Computed values

Compound; Space group; Functional; 450 nm reflectance [%]; 550 nm reflectance [%]; 633 nm reflectance [%]; 650 nm reflectance [%]
GaTi₂C; R3m; r2SCAN; 46; 46; 47; 47
Mo₆AuSe₆; C2/m; r2SCAN+rVV10; 45; 43; 42; 41
In₃IrF; Cmmm; r2SCAN+rVV10; 25; 15; 20; 23
AgLaSb₂; P4/nmm; r2SCAN+rVV10; 48; 43; 44; 44
Pd₂Ba₃As₃; Cmcm; r2SCAN+rVV10; 36; 36; 37; 38
Ir₃RuCa₂Ge₄; P-4m2; r2SCAN; 53; 56; 55; 56
ScLiGe; P-62m; r2SCAN; 56; 52; 53; 53
MgLa₂Sb₄; P-4m2; r2SCAN+rVV10; 45; 39; 37; 36
Ru₂WP; P4/mmm; r2SCAN; 57; 64; 59; 58
Sb₂Se; Cmm2; r2SCAN+rVV10; 68; 64; 60; 60
Cu₂O; Imma; r2SCAN; 36; 32; 29; 28
Y2AgGa2; P4/mbm; r2SCAN; 41; 44; 55; 56
Ti2Ni9As; P4/mmm; r2SCAN; 62; 61; 62; 63
AlGaPd₂Ba₂; Ibam; r2SCAN+rVV10; 59; 62; 64; 64
WNbTa; Cmcm; r2SCAN; 53; 54; 55; 55
antiperovskite NiMn₃N; -; r2SCAN; 49; 50; 50; 50
Zn₇Au₄Ca₃; C2/m; r2SCAN; 65; 71; 74; 74
AlZnAu₆Sr₂; C2/m; r2SCAN; 62; 62; 65; 66
Zr₆BSb₂; P-62m; r2SCAN; 38; 53; 55; 55
PdCo₂; P-3m1; r2SCAN; 67; 70; 74; 74
MoScC₂; P6₃/mmc; r2SCAN; 41; 46; 45; 44
AlGa₂Sc₂; P4/mbm; r2SCAN; 49; 49; 53; 54
PtV₂N; R-3m; r2SCAN; 54; 67; 62; 62
Fe₇Mn; Im-3m; r2SCAN; 46; 47; 49; 50
Al₂GaPdLa; Imm2; r2SCAN; 50; 54; 60; 60
RhCd₆O₈; Fm-3m; r2SCAN; 19; 18; 17; 17
In₃Sr₂Ge; Cm; r2SCAN; 57; 58; 54; 52
AlIr₃Sc₂; Cmmm; r2SCAN; 42; 50; 55; 56
CuPdP; F-43m; r2SCAN; 14; 60; 88; 90
Ra2BiIrO6; Fm-3m; r2SCAN; 32; 27; 23; 22
WTeSe; C2/m; r2SCAN+rVV10; 37; 34; 34; 34
Zn₂Pd₂LaCa; P-3m1; r2SCAN; 51; 57; 63; 63